Simulation summary

| formula | symmetry | method | result |
|---|---|---|---|
| Ti4Nd2O11 | C2/c | r2SCAN | average Bader volume per Nd atom 16.2 Å3; average Bader volume per Ti atom 7.0 Å3; average Bader volume per O atom 13.5 Å3 |
| C10H10N4O2 | P-1 | r²SCAN+rVV10 | average Bader volume per C atom 9.2 Å3; average Bader volume per H atom 4.9 Å3; average Bader volume per O atom 17.7 Å3; average Bader volume per N atom 15.3 Å3 |
| Ti3HfAs4 | P3m1 | r2SCAN | average Bader volume per Hf atom 13.9 Å3; average Bader volume per Ti atom 10.4 Å3; average Bader volume per As atom 24.5 Å3 |
| Ga9Ag2Ca3 | Immm | r2SCAN | average Bader volume per Ca atom 13.8 Å3; average Bader volume per Ag atom 21.1 Å3; average Bader volume per Ga atom 20.6 Å3 |